Calculated properties

- 2H-WSe2 (P63/mmc), interstitial Li, in the growth that favours it most: r2SCAN+rVV10 with HSE06 band edges defect formation enthalpy with the Fermi energy at midgap 1.06 eV